Simulation summary

When CeCrF6 (space group R-3) is calculated with r²SCAN+U, the volume of the unit cell (hexagonal axes) is 277.7 Å³, the number of formula units Z is 3 and the volume per atom is 11.57 Å³. When monoclinic Sn₂GeCSi₄O₁₆ (space group C2) is calculated with PBE, the conventional cell volume (Z = 2) is 706.8 Å³. When cubic LuGa₃ (space group Pm-3m) is calculated with PBE, the volume of the conventional unit cell is 75.11 Å³ and the number of atoms in the cell is 4. When inverse Heusler Fe₂CoAl is calculated with r2SCAN (remark: doubtful), the volume of the conventional unit cell is 186.4 Å³ and the number of atoms in the cell is 16. We ran r2SCAN on Mg2Zn4Se2S3Te (space group Cm) and found that its cell volume is 553.9 Å³, its number of formula units Z is 2 and its volume per atom is 23.08 Å³. When AgAu2CuIn2 (space group P3m1) is calculated with r2SCAN, the cell volume (Z = 1) is 108.1 Å³. When monoclinic Ca₂PaP₃ (space group C2/m) is calculated with r2SCAN, the unit cell volume (24 atoms) is 581.3 Å³. When monoclinic digallium pentatelluride (space group C2/m) is calculated with rVV10, the unit cell volume is 461.0 Å³ and the number of formula units Z is 2. We ran r2SCAN on Ca3GeN3 (space group R-3) and found that its unit-cell volume (hexagonal axes, Z = 6) is 677.5 Å³. When WNbC2 (space group R3m) is calculated with HSE12s+SOC, the volume of the unit cell (hexagonal axes, 12 atoms) is 128.2 Å³. We ran LDA on Al5P2As2Sb (space group Imm2) and found that its volume of the conventional unit cell is 449.0 Å³ and its number of formula units Z is 2. We ran vdW-DF3-opt1 on tetragonal Sr₂InO₃F (space group P4/nmm) and found that its cell volume V is 217.9 Å³ and its number of atoms in the cell is 14. When tetragonal CoInGe (space group P4/nmm) is calculated with MACE-MPA-0 (machine-learned potential), the cell volume V is 102.1 Å³ and the number of atoms in the cell is 6. We ran r²SCAN+U on tetragonal Cu₂MnSiO₄ (space group I-42m) and found that its unit cell volume (Z = 2) is 185.1 Å³ and its volume per atom is 11.57 Å³. When stannite CuZn₂GaSe₄ (space group I-42m) is calculated with r2SCAN, the unit cell volume is 356.3 Å³, the number of formula units Z is 2 and the volume per atom is 22.27 Å³. We ran r2SCAN on orthorhombic Cs₂AgVS₄ (space group Fddd) and found that its unit cell volume is 2038 Å³, its number of atoms in the cell is 64 and its volume per atom is 31.84 Å³. We ran r2SCAN on tetragonal KLaCuO₂(CO₃) (space group P4bm) and found that its cell volume (Z = 2) is 234.5 Å³ and its volume per atom is 13.03 Å³. When monoclinic titanium trisulfide (space group P2₁/m) is calculated with r²SCAN+D4, the unit cell volume (8 atoms) is 149.6 Å³ and the volume per atom is 18.70 Å³. When rhombohedral Sr₂PtZn (space group R3m) is calculated with r2SCAN, the cell volume (hexagonal axes, Z = 3) is 398.9 Å³. We ran PW91 on NiAs-type cobalt arsenide and found that its unit cell volume is 56.16 Å³, its number of formula units Z is 2 and its volume per atom is 14.04 Å³. We ran r²SCAN+D3(BJ) on IrO2 (space group R-3m) and found that its volume of the unit cell (hexagonal axes, Z = 3) is 106.4 Å³. When tetragonal Lu₁₂Ni₂Pb₃ (space group I4/mmm) is calculated with r2SCAN, the cell volume is 876.5 Å³ and the number of formula units Z is 2. We ran r2SCAN on orthorhombic HfNbTa₂Ge₂ (space group Cmcm) and found that its cell volume is 425.8 Å³ and its number of formula units Z is 4. We ran MACE-MPA-0 (machine-learned potential) on tetragonal YPt₂Si₂ (space group P4/nmm) and found that its unit-cell volume is 174.4 Å³, its number of formula units Z is 2 and its volume per atom is 17.44 Å³. When orthorhombic La₇SbS₅ (space group Cmcm) is calculated with r²SCAN+rVV10, the unit cell volume is 1431 Å³, the number of atoms in the cell is 52 and the volume per atom is 27.51 Å³. We ran PBEsol on Nb5Cr3 (space group P4/mmm) and found that its volume of the conventional unit cell (8 atoms) is 120.9 Å³. We ran PBE on rhombohedral Ga₃AlO₆ (space group R3) and found that its cell volume V (hexagonal axes) is 292.4 Å³, its number of formula units Z is 3 and its volume per atom is 9.746 Å³. When tetragonal Mg₃ZnN₂O (space group P4/mmm) is calculated with r2SCAN, the cell volume V is 77.69 Å³ and the number of atoms in the cell is 7. When monoclinic VO₂(NO₃) (space group P2₁/m) is calculated with r²SCAN+rVV10, the conventional cell volume (14 atoms) is 188.7 Å³. We ran r2SCAN on monoclinic Eu(OH)₂Cl (space group P2₁/m) and found that its conventional cell volume is 146.3 Å³, its number of atoms in the cell is 12 and its volume per atom is 12.19 Å³. We ran MACE-MPA-0 (machine-learned potential) on tetragonal NaYBi (space group I4/mmm) and found that its unit cell volume is 347.1 Å³ and its number of atoms in the cell is 12. We ran AM05 on tetragonal Ta₄MoPd (space group P4/mmm) and found that its unit-cell volume (6 atoms) is 100.1 Å³.